Simulation summary

Calculations on the lanthanum platinum germanide LaPtGe (space group Imm2) with r2SCAN yield a reflectance at a wavelength of 450 nm of 48 %, a reflectance at a wavelength of 550 nm of 45 %, a reflectance at a wavelength of 633 nm of 44 % and a reflectance at a wavelength of 650 nm of 45 %.
With r2SCAN, we obtain for the F_O-In_Ga complex in β-gallium oxide a lowest obtained energy ΔE_min at 3.53 Å defect spacing and charge +1, measured from the closest-pair configuration of -0.01 eV, a lowest obtained energy ΔE_min at 3.65 Å defect spacing and charge +1, measured from the closest-pair configuration of 0.01 eV and a lowest obtained energy ΔE_min at 4.4 Å defect spacing and charge +1, measured from the closest-pair configuration of 0.02 eV.
Calculations on Al vacancy in Al2CS (space group I-42d) with r²SCAN with HSE06 band edges (remark: further charges may be stable) yield a number of singly occupied orbitals in the +3 charge state of 0.00, a number of singly occupied orbitals in the +2 charge state of 1, a number of singly occupied orbitals in the +1 charge state of 0.00 and a number of singly occupied orbitals in the -1 charge state of 2.
Calculations on K3TlPu2S6 (space group C2/m) with r²SCAN+rVV10 yield an electron density-of-states effective mass of 8.8 m_e, an effective conduction band density of states (300 K) of 6.5e+20 cm⁻³, a ΔE to next CB (same spin) of 0.02 eV, an energy separation to the opposite-spin conduction band minimum of 1.34 eV, a m_h of 2.6 m_e and a density of states effective mass of holes of 3.0 m_e.
Calculations on Zr2InAl intermetallic (space group P4/mmm) (+1% biaxial strain in the (100) plane, other dimensions held) with HSE06 yield a lowest zone-centre optic mode frequency (negative when imaginary) of 95.91 1/cm.
Calculations on ferroelectric orthorhombic HfO2(110) on cubic GeTe(110) with r²SCAN+rVV10 yield a work of separation W_sep of 0.82 J m-2, a shortest interatomic distance across the interface of 1.88 Å and an interfacial dipole of -1.03 eV.
With r2SCAN, we obtain for Th2O(PO4)2 (dithorium oxide phosphate) (space group Cmce) (at 300 K) a C_V/V of 1.74 MJ/(m³ K).
Calculations on the yttrium copper phosphide Y2CuP (space group Amm2) with r2SCAN yield a free-carrier plasma frequency of 2.99 eV, a Fermi velocity v_F (rms) of 3.82 ×10⁵ m/s, an electrical resistivity times electron MFP of 21.9 ×10⁻¹⁶ Ω m², a lowest Drude plasma frequency of 1.99 eV, a plasma frequency along the direction where it is highest of 3.53 eV and an electrical resistivity times electron mean free path (ρ·λ) for transport along the best axis of 15.6 ×10⁻¹⁶ Ω m².